First-principles data

Formula & Symmetry & Case & Theory & VBM depth below vacuum [eV] \\
\hline
As2Se2S & C2/m & (100) surface, ending in Se over As, from the bulk band edges & HSE06 & 5.5 \\
NiRe2O8 & C2/m & (110) surface, ending in half a plane of O over half a plane of O and Re, from the bulk band edges & HSE06 & 9.7 \\